First-principles data

rock-salt MgO
functional: AMSET (on r²SCAN's bands)
mobility of electrons in the photodiode: 234.4 cm²/(V s)
mobility of holes in the photodiode: 15.4 cm²/(V s)

NaCd₂BO₄ in I4̄2m
functional: AMSET (on r²SCAN's bands)
mobility of electrons in the photodiode: 54.3 cm²/(V s)
mobility of holes in the photodiode: 3.6 cm²/(V s)